{"formula": "C6H18Cl2N2O2Zn", "sg": "P21", "xc": "r2SCAN+rVV10 shifted to the HSE06 gap", "real part of the refractive index for E ∥ b at 589 nm": 1.57, "refractive index (589 nm, nearly ⊥ bc plane)": 1.57, "principal index of refraction at λ = 589 nm with vibration direction 8° from c": 1.60}
{"formula": "Al1 La1 O3", "sg": "P-1", "xc": "r2SCAN shifted to the HSE06 gap", "principal index of refraction at λ = 589 nm with vibration direction 48° from c": 1.78, "refractive index for 589 nm light polarised at an angle of 40° to the a-axis": 1.79, "refractive index at 589 nm for light polarized at 8° to b": 1.81}
{"formula": "C1 Ce2 N4", "sg": "P-3m1", "xc": "r2SCAN shifted to the HSE06 gap", "index of refraction at 589 nm for light polarized perpendicular to the c-axis": 3.18, "n_c(589 nm)": 3.46}
{"formula": "InPO4", "sg": "I41/amd", "xc": "r2SCAN shifted to the HSE06 gap", "index of refraction at 589 nm for light polarized perpendicular to the c-axis": 1.75, "n_c(589 nm)": 1.81, "experimental value": "InPO4 (orthorhombic, Cmcm): refractive index = 1.618 (middle principal value), refractive index = 1.608 (least principal value)"}
{"formula": "Co1 Mg1 O3", "sg": "P-1", "xc": "r2SCAN+U shifted to the HSE06 gap", "principal index of refraction at λ = 589 nm with vibration direction 62° from c": 2.50, "principal index of refraction at λ = 589 nm with vibration direction 30° from c": 2.77, "refractive index for 589 nm light polarised at an angle of 24° to the a-axis": 2.84}
{"formula": "Cu3 O16 P4 Sn1", "sg": "Pm", "xc": "r2SCAN shifted to the HSE06 gap", "principal index of refraction at λ = 589 nm with vibration direction 37° from c": 1.70, "refractive index for 589 nm light polarised at an angle of 35° to the a-axis": 2.04, "real part of the refractive index for E ∥ b at 589 nm": 2.92}
{"formula": "N6 Na3 Ta1 U2", "sg": "C2/m", "xc": "r2SCAN shifted to the HSE06 gap", "refractive index at 589 nm normal to the ab plane": 2.22, "n_a(589 nm)": 2.86, "real part of the refractive index for E ∥ b at 589 nm": 2.86}
{"formula": "Bi2Cu2ZrO4S2", "sg": "I4/mmm", "xc": "r2SCAN shifted to the HSE06 gap", "index of refraction at 589 nm for light polarized perpendicular to the c-axis": 3.34, "n_c(589 nm)": 3.36}
{"formula": "C18H12Cl2N2O4", "sg": "P-1", "xc": "r2SCAN+rVV10 shifted to the HSE06 gap", "refractive index for 589 nm light polarised at an angle of 27° to the a-axis": 1.66, "principal index of refraction at λ = 589 nm with vibration direction 14° from c": 2.28, "refractive index at 589 nm for light polarized at 38° to b": 2.51}
{"formula": "monoclinic Cu2SiS3", "sg": "Cc", "xc": "r2SCAN shifted to the HSE06 gap", "refractive index (589 nm, nearly ⊥ bc plane)": 2.85, "real part of the refractive index for E ∥ b at 589 nm": 2.89, "principal index of refraction at λ = 589 nm with vibration direction 6° from c": 2.97}
{"formula": "Al1 O4 Ta1", "sg": "C2/m", "xc": "r2SCAN shifted to the HSE06 gap", "refractive index for 589 nm light polarised at an angle of 9° to the a-axis": 1.90, "real part of the refractive index for E ∥ b at 589 nm": 1.90, "refractive index at 589 nm approximately along c*": 1.97}
{"formula": "B2 H2 In2 Na2 O18 P4", "sg": "P21/c", "xc": "r2SCAN shifted to the HSE06 gap", "real part of the refractive index for E ∥ b at 589 nm": 1.61, "refractive index at 589 nm normal to the ab plane": 1.62, "n_a(589 nm)": 1.62}